Calculated properties

| Formula | Space group | System | Theory | Remark | Result |
|---|---|---|---|---|---|
| LiScP₂O₇ | P2₁ | - | r²SCAN | signs depend on the cell's orientation | Pockels tensor component r41 -0.38 pm/V; Pockels tensor component r12 -0.31 pm/V |
| Hf₂Zr₇Rh₂ | C2/m | - | r²SCAN | - | plasma frequency ωp 2.43 eV; root mean square (RMS) electron velocity on the Fermi surface 2.00 ×10⁵ m/s; ρλ 18.6 ×10⁻¹⁶ Ω m²; minimum plasma energy ħω_p 2.18 eV; maximum plasma frequency 2.60 eV; product of resistivity and electron mean free path along the most favourable axis 17.2 ×10⁻¹⁶ Ω m² |
| Cu₃AsSeS₃ | Cm | - | HSE06 with spin–orbit coupling | - | ratio of electrical conductivity to relaxation time at 300 K without doping 0.00069 ×10¹⁸ per Ω m s; ratio of electrical conductivity to relaxation time at 600 K without doping 0.10 ×10¹⁸ per Ω m s; ratio of electrical conductivity to relaxation time at 900 K without doping 0.74 ×10¹⁸ per Ω m s |
| RbMoO3(IO3) | Pna21 | Ba on Rb's site, in equilibrium with the phases into which the crystal would decompose | r2SCAN with HSE06 band edges | further charges may be stable | E_form at the VBM (q = +1) -1.22 eV; E_form at the VBM (q = 0) 1.68 eV |
| NiPd₂Te₄ | C2/m | - | r²SCAN | - | C44 17.4 GPa; C55 24.6 GPa; C66 35.6 GPa; C15 -3.6 GPa; C25 -5.3 GPa; C35 -3.6 GPa |
| Ba₂ZnGe | P2₁/m | - | r²SCAN | - | C44 23.5 GPa; C55 11.1 GPa; C66 15.8 GPa; C15 -5.9 GPa; C25 -2.0 GPa; C35 -0.9 GPa |
| Ba₂Mg₂P₃ | C2/m | conduction electrons | r2SCAN with spin–orbit coupling | The undoped crystal's own electrons and holes change the coefficient by 10 μV/K or more up to 10¹⁸ per cm³ at 600 K and up to 10¹⁹ at 900 K, and the second set's often at heavier doping and lower temperature too. Those values hang on the gap, and on giving electrons and holes the same relaxation time. r2SCAN usually makes a gap too narrow. HSE06 gives these bands a gap of 0.94 eV | maximum S²σ/τ at 300 K 8.6 ×10¹⁰ W/(m K² s); maximum S²σ/τ at 600 K 16 ×10¹⁰ W/(m K² s); maximum S²σ/τ at 900 K 22 ×10¹⁰ W/(m K² s) |
| CoPt₃ | Pm3̄m | under biaxial strain of +3% in the (001) plane, other dimensions fixed | PET-OMat-S (machine-learned potential) | - | energy relative to the unstrained structure 35.98 meV/atom; average in-plane stress (tensile positive) 12.32 GPa |
| La₂IrPdAg | P4/nmm | - | r²SCAN | - | Vzz at the Pd nucleus -12.5 ×10²¹ V/m²; asymmetry parameter of the electric field gradient at Pd 0.00; Pd quadrupolar coupling constant CQ (absolute value) 200 MHz; highest-frequency Pd NQR line 59.9 MHz; Vzz at the Ag nucleus 3.84 ×10²¹ V/m²; asymmetry parameter of the electric field gradient at Ag 0.00 |
| TiGaSi | Cmcm | +2.4% (001) biaxial strain | r2SCAN-L | - | average volume per atom 15.5 Å3/atom |
| MoCr₅ | Cmmm | - | r²SCAN | - | magnetic moment per atom 0.00 μB per atom |
| Hf₂SiAsTe₂ | P4̄m2 | two-dimensional crystal, thickness 1 layer | HSE06+D3(BJ) | - | E_vac − EF 4.48 eV |
| La2Ni4Cu5 | Fmmm | - | r²SCAN | - | La-5d N(EF) per eV per La atom 0.50; La-4f N(EF) per eV per La atom 0.046; Ni-3d N(EF) per eV per Ni atom 0.40; Cu-3d N(EF) per eV per Cu atom 0.10 |
| MgGa(BO₃)(CO₃) | R3 | - | r2SCAN+rVV10 | - | magnetic moment per atom 0.00 μB per atom |
| HfNb₃CN₃ | P3m1 | - | PBEsol | - | calculated energy gap 0.00 eV |
| TiV₂S₆ | C2/m | - | r2SCAN with spin–orbit coupling | - | V orbital moment for magnetization along the b axis -0.016 Bohr magnetons |